Simulation summary

LaAg3Sn2 (C2/m), 119Sn Mössbauer spectrum by r2SCAN meta-GGA -> ⟨δ⟩ relative to CaSnO3 or SnO2 1.94 mm/s
CaNiSn3 (Cmmm), 119Sn Mössbauer spectrum by r2SCAN meta-GGA -> ⟨δ⟩ relative to CaSnO3 or SnO2 1.95 mm/s
Ba4SrSn5O15 (P4/mmm), 119Sn Mössbauer spectrum by r2SCAN meta-GGA -> ⟨δ⟩ relative to CaSnO3 or SnO2 0.00 mm/s
LaNi6Sn6 (Immm), 119Sn Mössbauer spectrum by r2SCAN meta-GGA -> ⟨δ⟩ relative to CaSnO3 or SnO2 1.80 mm/s
Nb12Sn3Bi (Pmmm), 119Sn Mössbauer spectrum by r2SCAN meta-GGA -> ⟨δ⟩ relative to CaSnO3 or SnO2 1.38 mm/s
SrCaSn2S4 (P2/m), 119Sn Mössbauer spectrum by r2SCAN+rVV10 -> ⟨δ⟩ relative to CaSnO3 or SnO2 4.12 mm/s
SrIr4Sn6 (I-42m), 119Sn Mössbauer spectrum by r2SCAN meta-GGA -> ⟨δ⟩ relative to CaSnO3 or SnO2 1.77 mm/s